Computed values

Pd3Bi2AlBr2 [I-4m2, tetragonal] / PBE+D3(BJ) / unit cell volume (Z = 2): 365.5 Å³ / volume per atom: 22.85 Å³
CeSBr3 [C2/m, monoclinic] / r2SCAN+U / unit cell volume (20 atoms): 620.2 Å³ / volume per atom: 31.01 Å³
HgSe [P3221] / PET-OMat-S+D3(BJ) (machine-learned potential) / unit cell volume: 155.4 Å³ / number of formula units Z: 3
TiO2 [P3221, trigonal] / Buckingham (force field) / unit cell volume: 192.6 Å³ / number of formula units Z: 3
type-I clathrate Ba4Au3Ge20 / revPBE / unit cell volume: 1350 Å³ / number of atoms in the cell: 54 / volume per atom: 25.00 Å³
VWO4 [Pbcn, orthorhombic] / r2SCAN+U / unit cell volume (24 atoms): 254.9 Å³ / volume per atom: 10.62 Å³
Li2TiF6 [P42/mnm, tetragonal] / DFT-PBEsol / unit cell volume (18 atoms): 191.1 Å³
TeSeO4 [P42/n] / HSE06+D3 / unit cell volume (Z = 8): 720.5 Å³
La2ScGe2 [Immm, orthorhombic] / DFT (r2SCAN) / unit cell volume: 264.7 Å³ / number of formula units Z: 2
PH3 [Ama2] / PBEsol+D3(BJ) / unit cell volume: 184.7 Å³ / number of atoms in the cell: 16 / volume per atom: 11.54 Å³
In4NAs3 [Pmm2, orthorhombic] / DFT (r2SCAN) / unit cell volume (8 atoms): 197.3 Å³ / volume per atom: 24.66 Å³
HfMo5 [P4/mmm, tetragonal] / TPSS / unit cell volume: 98.26 Å³ / number of formula units Z: 1 / volume per atom: 16.38 Å³
Ac4Mn [P-3m1, trigonal] / DFT (r2SCAN) / unit cell volume: 207.6 Å³ / number of atoms in the cell: 5
AsS2 [P21, monoclinic] / vdW-DF3-opt2 / unit cell volume (24 atoms): 520.8 Å³
Rb2TaNbO6 [P4/mmm, tetragonal] / DFT-PBE / unit cell volume: 134.8 Å³ / number of formula units Z: 1
LaMnRuP2 [I-4m2] / DFT-PBEsol / unit cell volume (Z = 2): 161.6 Å³ / volume per atom: 16.16 Å³